DFT results

## hexagonal magnesium iridium phosphide MgIr6P4 in P-6m2, hexagonal
r2SCAN results
(ρλ)_max (worst transport axis): 23.6 ×10⁻¹⁶ Ω m²

## monoclinic Sc4SiSeS2 in P2/m, monoclinic
r2SCAN results
(ρλ)_max (worst transport axis): 22.7 ×10⁻¹⁶ Ω m²

## tetragonal cerium osmium silicide CeOs2Si2 in I4/mmm, tetragonal
r2SCAN results
(ρλ)_max (worst transport axis): 19.0 ×10⁻¹⁶ Ω m²
degree of transport spin polarisation: -51 %

## rhombohedral Fe-Co-Pd compound Fe6CoPd in R-3m, rhombohedral
r2SCAN results
(ρλ)_max (worst transport axis): 14.3 ×10⁻¹⁶ Ω m²
degree of transport spin polarisation: 88 %

## tetragonal Sc-Ag compound Sc5Ag3 in P4/mmm, tetragonal
r2SCAN results
(ρλ)_max (worst transport axis): 112 ×10⁻¹⁶ Ω m²

## monoclinic scandium titanium carbide ScTi5C6 in C2/m, monoclinic
r2SCAN results
(ρλ)_max (worst transport axis): 16.4 ×10⁻¹⁶ Ω m²

## orthorhombic Mg-In-Bi compound Mg6In5Bi in Immm, orthorhombic
r2SCAN results
(ρλ)_max (worst transport axis): 12.3 ×10⁻¹⁶ Ω m²

## monoclinic Fe2SbSe3 in Pm, monoclinic
r2SCAN results
(ρλ)_max (worst transport axis): 57.6 ×10⁻¹⁶ Ω m²

## orthorhombic Sr-Pt-Ga compound SrPtGa3 in Cmcm, orthorhombic
r2SCAN results
(ρλ)_max (worst transport axis): 25.3 ×10⁻¹⁶ Ω m²

## monoclinic rhodium titanium ruthenium selenide RhTiRuSe4 in Cm, monoclinic
r2SCAN results
(ρλ)_max (worst transport axis): 33.2 ×10⁻¹⁶ Ω m²
degree of transport spin polarisation: -2 %

## tetragonal CaRu2GeSi in I4mm, tetragonal
r2SCAN results
(ρλ)_max (worst transport axis): 47.0 ×10⁻¹⁶ Ω m²

## tetragonal V2CrIr2CuAl2 in P-4m2, tetragonal
r2SCAN results
(ρλ)_max (worst transport axis): 181 ×10⁻¹⁶ Ω m²